At the PBEsol+DMFT level, MgCuZn2Se4 (No. 121) shows an electronic specific heat coefficient of 9.856 mJ/(mol K²).